Compound & Symmetry & System & Functional & Result \\
\hline
Na2TeO3 & P321 & - & HSE06+BSE & binding energy Eb of the lowest-energy direct exciton 1.389 eV; energy of the first bright exciton 3.226 eV; real part of the complex refractive index at 589 nm with excitonic effects 1.953 \\
SrGeP2O8 & C2/m & -1.2% biaxial strain in the (001) plane & HSE06+BSE & binding energy Eb of the lowest-energy direct exciton 1.193 eV; reflectance (589 nm) 7.489 %; n at 589 nm 1.754 \\
scheelite-type NaBiW2O8 & No. 82 & - & HSE06+BSE & binding energy Eb of the lowest-energy direct exciton 0.824 eV; energy of the first bright exciton 3.928 eV; real part of the complex refractive index at 589 nm with excitonic effects 2.307 \\
Na2AuGaF6 & No. 12 & - & HSE06+BSE & binding energy Eb of the lowest-energy direct exciton 3.155 eV \\